Simulation summary

| crystal | symmetry | case | method | remark | enthalpy relative to the C2/c phase [meV atom⁻¹] |
|---|---|---|---|---|---|
| AsS | P63/mmc | at 4.5 GPa | DFT-r2SCAN | doubtful: it includes the strain energy of another functional's geometry | 411.5 |